Within r2SCAN+U, ZnV<sub>2</sub>O<sub>4</sub> (space group P1) is found to have an electron effective mass for density of states calculations of 5.4 m0, an effective conduction band density of states (300 K) of 3.1e+20 cm⁻³, an energy separation to the next conduction band of the same spin of 0.07 eV, an energy separation to the opposite-spin conduction band minimum of 0.07 eV, an effective mass of holes of 12 m0 and a density-of-states mass m<sub>d</sub>* for holes of 5.1 m0.